Computed values

[r2SCAN] Ba2Cu3O5 in Cmmm: atomic volume = 14.9 Å³/atom
[HSE06] Mg4Te3Se in Pmn21: theoretical smallest valence-to-conduction band separation at the same k-point = 3.33 eV
[r²SCAN+SOC] β′-Mg₉Si₅, hole carriers (remark: The undoped crystal's own electrons and holes change the coefficient by 10 μV/K or more up to 10¹⁹ per cm³ at 300 K, up to 10¹⁹ at 600 K and up to 10²⁰ at 900 K, and the second set's often at heavier doping and lower temperature too. Those values, of which some even have their sign reversed, hang on the gap, and on giving electrons and holes the same relaxation time. r2SCAN usually makes a gap too narrow. HSE06 gives these bands a gap of 0.17 eV): peak relaxation-time-normalized power factor at 300 K = 16 ×10¹⁰ W/(m K² s), peak relaxation-time-normalized power factor at 600 K = 43 ×10¹⁰ W/(m K² s)
[r2SCAN] CaLa4N4 in I4/m: EFG tensor eigenvalue V_zz for Ca = 6.17 ×10²¹ V/m², asymmetry parameter η of the Ca EFG tensor = 0.00, absolute value of eQV_zz/h at the calcium nucleus = 6.08 MHz, highest Ca NQR frequency = 1.30 MHz, EFG tensor eigenvalue V_zz for La = 14.5 ×10²¹ V/m², asymmetry parameter η of the La EFG tensor = 0.01